DFT results

compound	space group	theory	result
orthorhombic La$_2$InAl$_5$	No. 38	DFT-r2SCAN	energy above the convex hull 24 meV per atom; atomisation energy per atom 4.00 eV atom⁻¹; total DOS at the Fermi energy 0.33 per eV per atom; unenhanced Sommerfeld coefficient γ 6.32 mJ/(mol K²); crystallographic density D$_x$ 4.71 g/cm^3
cubic Ba$_2$ZnSn	No. 225	DFT-r2SCAN	energy above the convex hull 98 meV per atom; atomisation energy per atom 2.73 eV atom⁻¹; total DOS at the Fermi energy 0.03 per eV per atom; unenhanced Sommerfeld coefficient γ 0.28 mJ/(mol K²); crystallographic density D$_x$ 5.19 g/cm^3; formation energy per atom including spin-orbit coupling -0.529 eV atom⁻¹
hexagonal Sc$_4$BiP$_3$	No. 194	DFT-r2SCAN	energy above the convex hull 0.0 meV per atom; atomisation energy per atom 5.05 eV atom⁻¹; total DOS at the Fermi energy 0.28 per eV per atom; unenhanced Sommerfeld coefficient γ 5.20 mJ/(mol K²); crystallographic density D$_x$ 4.86 g/cm^3; formation energy per atom including spin-orbit coupling -1.480 eV atom⁻¹
tetragonal ScNi$_2$B$_2$	No. 139	DFT-r2SCAN	energy above the convex hull 17 meV per atom; atomisation energy per atom 5.75 eV atom⁻¹; total DOS at the Fermi energy 0.60 per eV per atom; unenhanced Sommerfeld coefficient γ 7.10 mJ/(mol K²); crystallographic density D$_x$ 6.05 g/cm^3
cubic Ti$_3$Ge	No. 223	DFT-r2SCAN	energy above the convex hull 62 meV per atom; atomisation energy per atom 4.92 eV atom⁻¹; total DOS at the Fermi energy 1.05 per eV per atom; unenhanced Sommerfeld coefficient γ 9.88 mJ/(mol K²); crystallographic density D$_x$ 5.60 g/cm^3
orthorhombic BiFe$_2$OsO$_8$	No. 65	r2SCAN+U	energy above the convex hull 66 meV per atom; total DOS at the Fermi energy 0.14 per eV per atom; unenhanced Sommerfeld coefficient γ 4.0 mJ/(mol K²); crystallographic density D$_x$ 7.70 g/cm^3; formation energy per atom including spin-orbit coupling -1.346 eV atom⁻¹
orthorhombic Cu$_2$Au$_3$Zn	No. 65	DFT-r2SCAN	energy above the convex hull 4 meV per atom; atomisation energy per atom 3.37 eV atom⁻¹; total DOS at the Fermi energy 0.29 per eV per atom; unenhanced Sommerfeld coefficient γ 4.08 mJ/(mol K²); crystallographic density D$_x$ 14.6 g/cm^3; formation energy per atom including spin-orbit coupling -0.125 eV atom⁻¹
hexagonal HoRh$_6$Ge$_4$	No. 187	DFT-r2SCAN	energy above the convex hull 0.0 meV per atom; total DOS at the Fermi energy 0.35 per eV per atom; unenhanced Sommerfeld coefficient γ 8.9 mJ/(mol K²); crystallographic density D$_x$ 10.58 g/cm^3
monoclinic PtAu$_2$Sn$_4$	No. 12	DFT-r2SCAN	energy above the convex hull 7 meV per atom; atomisation energy per atom 3.91 eV atom⁻¹; total DOS at the Fermi energy 0.33 per eV per atom; unenhanced Sommerfeld coefficient γ 5.53 mJ/(mol K²); crystallographic density D$_x$ 10.92 g/cm^3; formation energy per atom including spin-orbit coupling -0.259 eV atom⁻¹
orthorhombic MgZr$_2$Ta	No. 65	DFT-r2SCAN	energy above the convex hull 90 meV per atom; atomisation energy per atom 5.19 eV atom⁻¹; total DOS at the Fermi energy 0.74 per eV per atom; unenhanced Sommerfeld coefficient γ 7.00 mJ/(mol K²); crystallographic density D$_x$ 7.45 g/cm^3; formation energy per atom including spin-orbit coupling 0.075 eV atom⁻¹
monoclinic Bi$_4$As$_3$Te	No. 6	r2SCAN+rVV10	energy above the convex hull 66 meV per atom; atomisation energy per atom 2.76 eV atom⁻¹; total DOS at the Fermi energy 0.39 per eV per atom; unenhanced Sommerfeld coefficient γ 7.28 mJ/(mol K²); crystallographic density D$_x$ 8.45 g/cm^3; formation energy per atom including spin-orbit coupling 0.010 eV atom⁻¹
tetragonal Ca$_3$Zn$_2$Ga	No. 123	DFT-r2SCAN	energy above the convex hull 45 meV per atom; atomisation energy per atom 2.32 eV atom⁻¹; total DOS at the Fermi energy 0.48 per eV per atom; unenhanced Sommerfeld coefficient γ 6.78 mJ/(mol K²); crystallographic density D$_x$ 3.64 g/cm^3